First-principles data

Task: estimate the r²SCAN+U result for orthorhombic Pb2NiNpO8 [Cmmm, orthorhombic].
Answer: sizes of spin moments (with spin-orbit coupling, Ni) 1.70 μB and sizes of spin moments (with spin-orbit coupling, Np) 0.99 μB

Q: What does r²SCAN give for the (101) surface of LaZnPO [P4/nmm] (ending in P over ZnO, from the bulk band edges)?
A: The surface ionization energy is 4.73 eV.

Q: What does r²SCAN give for orthorhombic PtCu2Au [Cmmm, orthorhombic]?
A: The nearest neighbours (Cu–Au) is 2.65 Å and the nearest neighbours (Pt–Cu) is 2.65 Å.

Q: What does PBEsol give for rhombohedral Hf5Ga2C3 [R-3m, rhombohedral] (at 12 GPa)?
A: The density of states within about 0.2 eV of the Fermi level is 0.236 states/eV per atom.

Q: What does r²SCAN+U give for orthorhombic nickel aluminum oxide [Imma, orthorhombic]?
A: The density is 4.43 g/cm³ and the energy above competing phases is 61 meV/atom.
In experiments on NiAl2O4 (Fd-3m), the density is 4.45 g/cm³ (293 K).

Task: estimate the r²SCAN+rVV10 result for amorphous silicon-carbon-hydrogen (49 at.% Si, 40 at.% C and 11 at.% H, 2.428 g/cm3) (remark: a learned potential made the glass; this method failed its lab check; its conductivities tend to be low).
Answer: Allen-Feldman thermal conductivity at 300 K 1.02 W/(m K) and thermal diffusivity at 300 K 0.533 mm²/s

Task: estimate the PBEsol+DMFT at 600 K with a fixed double counting result for rhombohedral Fe2Co2Al7 [R-3m, rhombohedral] (double counting: fixed, bands: pbesol, kelvin: 600).
Answer: magnetic ions' share of the states at the poorer edge of the gap by DMFT, taken as 0 if there is no gap or a wide band sets it 0.00 % and mean lasting moment of the Fe atoms by DMFT 1.09 μB

Task: estimate the r²SCAN+rVV10 shifted to the HSE06 gap result for monoclinic zinc hexathiohypodiphosphate [C2/m, monoclinic].
Answer: onset of direct absorption at 1 per μm 3.64 eV, computed onset above band gap 0.46 eV, onset of direct absorption at 10 per μm 4.30 eV, direct absorption at 589 nm 0.00 per μm and efficiency of an ideal solar cell 0.5 μm thick by direct absorption 0.6 %

Task: estimate the r²SCAN result for tetragonal LaCu2InGe [P4/nmm, tetragonal].
Answer: plasma frequency 4.90 eV, rms Fermi velocity 6.78 ×10⁵ m/s, resistivity times mean free path 15.3 ×10⁻¹⁶ Ω m², lowest plasma frequency 4.28 eV, highest plasma frequency 5.19 eV and resistivity times mean free path along best axis 13.6 ×10⁻¹⁶ Ω m²

Task: estimate the r²SCAN result for hexagonal Al3AsS6 [P63, hexagonal].
Answer: net magnetic moment 0.00 μB/atom

Task: estimate the HSE06 result for monoclinic K2PbCl4F2 [C2/m, monoclinic].
Answer: computed least direct gap 3.00 eV, computed band gap with spin-orbit coupling 3.02 eV and computed least direct gap with spin-orbit coupling 3.02 eV

Task: estimate the r²SCAN+U result for orthorhombic manganese monouranate [Cmmm, orthorhombic].
Answer: magnetisation 0.74 T

Q: What does PBEsol give for tetragonal ordered MoGe0.5Si1.5 [P4mm, tetragonal]?
A: The elastic constant C33 is 471.1 GPa, the elastic constant C44 is 192.8 GPa, the Poisson's ratio (Hill average) is 0.170, the longitudinal speed of sound in a polycrystal is 7.929 km/s, the transverse speed of sound in a polycrystal is 5.002 km/s and the elastic Debye temperature is 685.0 K.

Q: What does optPBE-vdW give for trigonal NbWSSe3 [P3m1, trigonal]?
A: The density of states within about 0.2 eV of the Fermi level is 0.482 states/eV per atom.

Task: estimate the r²SCAN result for rhombohedral ordered Ga0.5Al0.5N [R3m, rhombohedral].
Answer: lattice constant a 3.135 Å and lattice constant c 30.73 Å

Q: What does vdW-DF give for monoclinic HfTi2PdNi3As4 [Pm, monoclinic]?
A: The computed band gap is 0.00 eV.

Q: What does r²SCAN give for monoclinic Pb3GeS4 [Pm, monoclinic]?
A: The volume is 25.6 Å³/atom.

Q: What does r²SCAN with HSE06 band edges give for Li on Zn's site in Zn4P6ON12 [I-43m] (in equilibrium with the phases into which the crystal would decompose)?
A: The formation energy with Fermi level at valence band top (charge +1) is 3.78 eV, the formation energy with Fermi level at valence band top (charge 0) is 2.86 eV and the formation energy with Fermi level at valence band top (charge -1) is 3.75 eV.

Q: What does r²SCAN give for the orthorhombic PdAu (100) surface [Pmma, orthorhombic] (4.7 Å film)?
A: The density of states within about 0.2 eV of the Fermi level is 0.835 states/eV per atom.

Task: estimate the DD-RSH-CAM result for trigonal KLiPdF6 [P312, trigonal] (on the lattice of RbLiPdF6).
Answer: computed band gap 9.46 eV

Task: estimate the MACE-MPA-0 (machine-learned potential) result for hexagonal Ti2NbSi3 [P-6m2, hexagonal].
Answer: lowest optical phonon at the zone centre (negative if imaginary) 89.74 cm⁻¹

Task: estimate the r²SCAN result for tetragonal AgAu7Al2 [I4/mmm, tetragonal].
Answer: field gradient Vzz (Ag) 0.80 ×10²¹ V/m², field gradient's asymmetry (Ag) 0.00, field gradient Vzz (Al) 0.45 ×10²¹ V/m², field gradient's asymmetry (Al) 0.00, quadrupole coupling size (Al) 1.61 MHz and highest NQR line (Al) 0.482 MHz

Task: estimate the r²SCAN result for monoclinic ordered ZnS0.6Te0.4 [C2, monoclinic] (-1.5% uniaxial strain along [010]).
Answer: volume 22.7 Å³/atom

Q: What does HSE06 give for tetragonal Rb2LiAuH6 [I4/mmm, tetragonal] (+0.5% uniaxial strain along [100])?
A: The computed band gap is 3.62 eV.

Q: What does GW (G0W0 from r²SCAN) give for monoclinic Ge2OF2 [C2/m, monoclinic]?
A: The computed least direct gap is 5.57 eV, the quasiparticle weight at valence top is 0.79, the quasiparticle weight at conduction bottom is 0.82, the computed band gap with spin-orbit coupling is 5.37 eV and the computed least direct gap with spin-orbit coupling is 5.57 eV.

Task: estimate the r²SCAN result for kappa-aluminium oxide (remark: signs depend on the cell's orientation).
Answer: Pockels coefficient (r33) 0.33 pm/V, Pockels coefficient (r23) 0.19 pm/V, Pockels coefficient (r13) -0.12 pm/V, Pockels coefficient (r51) 0.01 pm/V and Pockels coefficient (r42) 0.00 pm/V

Task: estimate the r²SCAN+rVV10 shifted to the HSE06 gap result for Rb2CuAuBr6 [I4/mmm].
Answer: refractive index at long wavelengths 3.48, electronic permittivity 12.1, birefringence at long wavelengths 1.873, birefringence at 589 nm 1.565 and onset of direct absorption at 1 per μm 0.77 eV

Q: What does r²SCAN give for Li as an interstitial at the interface of GaAs on Ge(110) (1.46×10¹⁴ per cm²)?
A: The segregation energy (from the interior of Ge) is -0.02 eV, the segregation energy (from the interior of GaAs) is -0.08 eV and the partition energy (inside GaAs less inside Ge) is 0.06 eV.

Q: What does HSE06 give for Mg vacancy in Mg2TeSe [P3m1] (site 1a at 0 0 0)?
A: The transition level above valence band (-1/-2) is 0.95 eV and the transition level below conduction band (-1/-2) is 1.71 eV.

Q: What does HSE06 give for interstitial Mg in orthorhombic Cs4Mg3H10 [Cmce, orthorhombic] (remark: further charges may be stable)?
A: The transition level above valence band (+2/+1) is 2.54 eV, the transition level below conduction band (+2/+1) is 1.73 eV, the transition level above valence band (+1/0) is 2.95 eV and the transition level below conduction band (+1/0) is 1.32 eV.

Q: What does r²SCAN give for hexagonal CaNi3Ga2 [P6/mmm, hexagonal]?
A: The plasma energy is 4.9 eV, the root mean square Fermi speed is 0.69 ×10⁶ m/s, the states of both spins at Fermi level is 0.29 per eV per atom, the electron phonon coupling lambda is 0.23, the transport electron phonon coupling is 0.25 and the phonon energy below which half of the transport coupling lies is 14 meV.

Q: What does PBEsol give for hexagonal Nb4TaCN4 [P-6m2, hexagonal]?
A: The elastic constant C33 is 816.5 GPa, the elastic constant C44 is 198.5 GPa, the Poisson's ratio (Hill average) is 0.240, the longitudinal speed of sound in a polycrystal is 7.967 km/s, the transverse speed of sound in a polycrystal is 4.658 km/s and the elastic Debye temperature is 696.6 K.